Task: estimate the PBEsol result for Er2CdS4 in Fd-3m.
Answer: formation energy -1.69 eV per atom

Q: What does HSE06 give for CaAuAgIn in F-43m (remark: doubtful: it includes the strain energy of another functional's geometry)?
A: The formation energy is -0.45 eV per atom.

Q: What does r2SCAN+rVV10 give for PtRh3Te8 in C2/m?
A: The formation energy is -0.45 eV per atom.

Task: estimate the r2SCAN+rVV10 result for C19H13BrOS in P-1.
Answer: formation energy -0.02 eV per atom